Calculated properties

| Crystal | Symmetry | Theory | Result |
|---|---|---|---|
| GeO2 | I41/amd | DFT (PBE) | unit cell volume 128.8 Å³; number of atoms in the cell 12 |
| TeSe2 | C2/m | r2SCAN+D4 | unit cell volume (Z = 2) 171.0 Å³ |
| Hf2InN (hafnium indium nitride) | R-3m | DFT (r2SCAN) | unit cell volume (hexagonal axes, 12 atoms) 201.1 Å³; volume per atom 16.76 Å³ |
| Ta-W-Mo compound Ta4W3Mo4 | C2/m | DFT (PBEsol) | unit cell volume 355.2 Å³; number of atoms in the cell 22 |
| HgZnSSe | P3m1 | vdW-DF-C09 | unit cell volume 96.86 Å³; number of formula units Z 1 |
| Ti2V2O9 (titanium vanadium oxide) | C2/c | DFT (r2SCAN) | unit cell volume (Z = 4) 538.2 Å³; volume per atom 10.35 Å³ |
| Pt2TaAl | P4/mmm | DFT (r2SCAN) | unit cell volume (4 atoms) 60.92 Å³ |
| Sb2OSe2 | P4/nmm | HSE06+D3 | unit cell volume 209.4 Å³; number of formula units Z 2 |
| stannite Cu2CdSnS4 | - | DFT (PBEsol) | unit cell volume (16 atoms) 332.0 Å³; volume per atom 20.75 Å³ |
| BaAg2S2 (barium silver sulfide) | P-3m1 | vdW-DF-C09 | unit cell volume (Z = 1) 115.1 Å³ |
| MgInGaTe4 (magnesium indium gallium telluride) | I-4 | HSEsol | unit cell volume (14 atoms) 468.0 Å³ |
| LiMg2AlTeSe2S | R-3m | DFT (r2SCAN) | unit cell volume (hexagonal axes) 1101 Å³; number of formula units Z 6; volume per atom 22.93 Å³ |
| La-Ir-Ga compound LaIrGa2 | Cmcm | PET-MAD-S 1.6 (machine-learned potential) | unit cell volume (16 atoms) 334.7 Å³ |
| MgCdTe2 (magnesium cadmium telluride) | R3m | r2SCAN+rVV10 | unit cell volume (hexagonal axes) 407.8 Å³; number of formula units Z 3 |
| ordered Ge0.1875Si0.8125 | Cm | Tersoff (force field) | unit cell volume 655.5 Å³; number of atoms in the cell 32; volume per atom 20.48 Å³ |
| hexagonal BaZrSe3 | - | r2SCANh | unit cell volume 289.9 Å³; number of formula units Z 2 |